DFT results

[r2SCAN meta-GGA] tetragonal MgAs₂ [I4₁22]: conventional cell volume = 289.6 Å³, number of formula units Z = 4, volume per atom = 24.13 Å³
[r2SCAN meta-GGA] monoclinic LiY₂NbO₆ [P2₁/c]: volume of the conventional unit cell = 236.6 Å³, number of formula units Z = 2
[DFT (PBE)] hexagonal VZnAl₄ [P6₃22]: volume of the unit cell = 186.1 Å³, number of formula units Z = 2
[r2SCAN meta-GGA] tetragonal Nb₄B [P4₂/mnm]: volume of the conventional unit cell (Z = 4) = 310.8 Å³